Calculated properties

According to r2SCAN+U, paramontroseite VO2 in Pnma has an effective valence band density of states (300 K) of 5.3e+20 cm⁻³, an energy separation to the next valence band of the same spin of 0.00 eV and a magnitude of the VBM offset between spin channels of 1.33 eV.
According to r2SCAN+U, chromium niobate in No. 119 has an effective valence band density of states (300 K) of 8.4e+19 cm⁻³, an energy separation to the next valence band of the same spin of 0.39 eV and a magnitude of the VBM offset between spin channels of 1.51 eV.
According to r2SCAN+rVV10, CeSbBr₆ in No. 12 has an effective valence band density of states (300 K) of 3.1e+21 cm⁻³, an energy separation to the next valence band of the same spin of 1.18 eV and a magnitude of the VBM offset between spin channels of 1.16 eV.
According to r2SCAN+rVV10, RbPb₂NpCl₈ in No. 47 has an effective valence band density of states (300 K) of 8.9e+20 cm⁻³, an energy separation to the next valence band of the same spin of 0.05 eV and a magnitude of the VBM offset between spin channels of 1.84 eV.